When Cs2FeBrF6 (I4/mmm) is calculated with MACE-MPA-0 (machine-learned potential), the unit-cell volume (20 atoms) is 413.7 Å³.
When Cs2NaInI6 (Fm-3m) is calculated with r2SCAN+rVV10, the conventional cell volume (40 atoms) is 1708 Å³.
We ran r2SCAN on La3Co2Cu (P2_1/c) and found that its unit cell volume is 553.0 Å³ and its number of formula units Z is 4.
We ran optB88-vdW on Heusler Co2FeSi and found that its volume of the unit cell is 177.8 Å³ and its number of atoms in the cell is 16.